Calculations on interstitial H in YBiO4 in P2/c (in equilibrium with the phases into which the crystal would decompose) with r2SCAN with HSE06 band edges yield a defect formation energy of the +1 charge state for EF at the valence band edge of -1.30 eV, a defect formation energy of the 0 charge state for EF at the valence band edge of 0.85 eV and a defect formation energy of the -1 charge state for EF at the valence band edge of 3.78 eV.
With r2SCAN with HSE06 band edges, we obtain for N on O's site in PbTiO3 in C2/c (site 8f at 0.1 0.44 0.92, in the growth that favours it most) a defect formation energy of the +3 charge state for EF at the valence band edge of 0.24 eV, a defect formation energy of the +2 charge state for EF at the valence band edge of 1.21 eV, a defect formation energy of the 0 charge state for EF at the valence band edge of 3.69 eV and a defect formation energy of the -1 charge state for EF at the valence band edge of 4.58 eV.
Calculations on interstitial Te (Te_i) in Y2O2Te in I4/mmm, tetragonal (in the growth that favours it most) with r2SCAN with HSE06 band edges (remark: further charges may be stable) yield a defect formation energy of the 0 charge state for EF at the valence band edge of 1.91 eV.
With r2SCAN with HSE06 band edges, we obtain for the H interstitial (H_i) in ZnGa2SiAs4 in I-42m, tetragonal (in the growth that favours it most) a defect formation energy of the +1 charge state for EF at the valence band edge of 1.18 eV and a defect formation energy of the -1 charge state for EF at the valence band edge of 2.68 eV.
Calculations on Pb-site Co (Co_Pb) in beta-PbO in Pbcm, orthorhombic (in the growth that favours it most) with r2SCAN+rVV10 with HSE06 band edges (remark: further charges may be stable) yield a defect formation energy of the +3 charge state for EF at the valence band edge of -0.52 eV, a defect formation energy of the +2 charge state for EF at the valence band edge of -1.16 eV, a defect formation energy of the +1 charge state for EF at the valence band edge of -0.44 eV, a defect formation energy of the 0 charge state for EF at the valence band edge of 1.18 eV, a defect formation energy of the -1 charge state for EF at the valence band edge of 4.04 eV and a defect formation energy of the -2 charge state for EF at the valence band edge of 7.65 eV.
With r2SCAN with HSE06 band edges, we obtain for interstitial Ag in AgCu2PS4 in Pmn21 (in the growth that favours it most) a defect formation energy of the +1 charge state for EF at the valence band edge of 0.56 eV, a defect formation energy of the 0 charge state for EF at the valence band edge of 2.60 eV and a defect formation energy of the -1 charge state for EF at the valence band edge of 4.20 eV.
Calculations on the O vacancy (V_O) in Ba5Pt2O9 in P321, trigonal (site 6g at 0.18 0.49 0.47, in the growth that favours it most) with r2SCAN with HSE06 band edges (remark: further charges may be stable) yield a defect formation energy of the +1 charge state for EF at the valence band edge of 0.16 eV and a defect formation energy of the 0 charge state for EF at the valence band edge of 1.16 eV.
With r2SCAN with HSE06 band edges, we obtain for Mg-site Sc (Sc_Mg) in MgAl2S4 in Pnma, orthorhombic (in the growth that favours it most) (remark: further charges may be stable) a defect formation energy of the +1 charge state for EF at the valence band edge of -2.51 eV and a defect formation energy of the -1 charge state for EF at the valence band edge of 4.80 eV.
Calculations on Cl on S's site in SbPS4 in P-1 (site 2i at 0.24 0.63 0.66, in the growth that favours it most) with r2SCAN+rVV10 with HSE06 band edges yield a defect formation energy of the +1 charge state for EF at the valence band edge of -0.56 eV, a defect formation energy of the 0 charge state for EF at the valence band edge of 1.20 eV and a defect formation energy of the -1 charge state for EF at the valence band edge of 2.31 eV.
Calculations on Ca-site Li (Li_Ca) in CaZn2As2 in P-3m1, trigonal (in the growth that favours it most) with r2SCAN with HSE06 band edges yield a defect formation energy of the 0 charge state for EF at the valence band edge of 0.28 eV and a defect formation energy of the -1 charge state for EF at the valence band edge of 0.29 eV.
With r2SCAN with HSE06 band edges, we obtain for a substitutional Ge dopant (Ge_Si) in hexagonal diamond Si (in the growth that favours it most) a defect formation energy of the 0 charge state for EF at the valence band edge of 0.05 eV.
Calculations on P-site C (C_P) in Li4SrP2 in R-3m, rhombohedral (in the growth that favours it most) with r2SCAN with HSE06 band edges yield a defect formation energy of the +1 charge state for EF at the valence band edge of 2.07 eV, a defect formation energy of the 0 charge state for EF at the valence band edge of 2.40 eV and a defect formation energy of the -1 charge state for EF at the valence band edge of 3.38 eV.
Calculations on S-site F (F_S) in ZnSc2S4 thiospinel (in the growth that favours it most) with r2SCAN with HSE06 band edges yield a defect formation energy of the +1 charge state for EF at the valence band edge of -1.00 eV and a defect formation energy of the 0 charge state for EF at the valence band edge of 0.56 eV.
With r2SCAN+rVV10 with HSE06 band edges, we obtain for interstitial Pb (Pb_i) in rock-salt PbTe (in the growth that favours it most) (remark: further charges may be stable) a defect formation energy of the +4 charge state for EF at the valence band edge of 0.73 eV, a defect formation energy of the +3 charge state for EF at the valence band edge of 0.67 eV, a defect formation energy of the +2 charge state for EF at the valence band edge of 0.55 eV, a defect formation energy of the +1 charge state for EF at the valence band edge of 1.65 eV and a defect formation energy of the 0 charge state for EF at the valence band edge of 2.53 eV.
With r2SCAN with HSE06 band edges, we obtain for interstitial N (N_i) in CaCuN in P4_2/mmc, tetragonal (in the growth that favours it most) (remark: further charges may be stable) a defect formation energy of the 0 charge state for EF at the valence band edge of 3.44 eV, a defect formation energy of the -1 charge state for EF at the valence band edge of 4.13 eV, a defect formation energy of the -2 charge state for EF at the valence band edge of 5.75 eV and a defect formation energy of the -3 charge state for EF at the valence band edge of 7.88 eV.
Calculations on Zn vacancy in ZnBeTe2 in Pmn21 (in the growth that favours it most) with r2SCAN+rVV10 with HSE06 band edges (remark: further charges may be stable) yield a defect formation energy of the -1 charge state for EF at the valence band edge of 1.71 eV and a defect formation energy of the -2 charge state for EF at the valence band edge of 2.36 eV.